HSE06 gives As2Ba2Mg (Cmc2_1, No. 36) an electronic part of the relative permittivity (εel) of 7.85, an optical index n of 2.80, an optical anisotropy Δn of 0.083, a normal-incidence reflectance below the band gap of 0.225 and an electronic polarizability αe of 26.8 Å³ per formula unit.

HSE06 gives InLaO6Te (P-31c, No. 163) an electronic part of the relative permittivity (εel) of 3.51, an optical index n of 1.87, an optical anisotropy Δn of 0.078, a normal-incidence reflectance below the band gap of 0.093 and an electronic polarizability αe of 14.1 Å³ per formula unit.

HSE06 gives Al2S5Sn2 (Pna2_1, No. 33) an electronic part of the relative permittivity (εel) of 6.57, an optical index n of 2.56, an optical anisotropy Δn of 0.139, a normal-incidence reflectance below the band gap of 0.192 and an electronic polarizability αe of 33.8 Å³ per formula unit.

HSE06 gives LaInO3 (P63cm) an electronic part of the relative permittivity (εel) of 3.91, an optical index n of 1.98, an optical anisotropy Δn of 0.005, a normal-incidence reflectance below the band gap of 0.108 and an electronic polarizability αe of 9.21 Å³ per formula unit.

r2SCAN and HSE06 predicts that Ca2LaO6Ru (Pc, No. 7) has an electronic part of the relative permittivity (εel) of 4.67, a vibrational part of the static dielectric constant of 16.5, an optical index n of 2.16, an optical anisotropy Δn of 0.047, a normal-incidence reflectance below the band gap of 0.135 and an electronic polarizability αe of 17.4 Å³ per formula unit.

HSE06 predicts that rubidium iron tetrafluoride (P4/mbm, No. 127) has an electronic part of the relative permittivity (εel) of 2.30, an optical index n of 1.52, an optical anisotropy Δn of 0.001, a normal-incidence reflectance below the band gap of 0.042 and an electronic polarizability αe of 6.70 Å³ per formula unit.

HSE06 predicts that BrHoMoO4 (P-1, No. 2) has an electronic part of the relative permittivity (εel) of 3.61, an optical index n of 1.90, an optical anisotropy Δn of 0.090, a normal-incidence reflectance below the band gap of 0.096 and an electronic polarizability αe of 13.6 Å³ per formula unit.

r2SCAN predicts that ClH2O2Sm (Pnma, No. 62) has an electronic part of the relative permittivity (εel) of 3.35, a vibrational part of the static dielectric constant of 6.78, an optical index n of 1.83, an optical anisotropy Δn of 0.045, a normal-incidence reflectance below the band gap of 0.086 and an electronic polarizability αe of 7.80 Å³ per formula unit.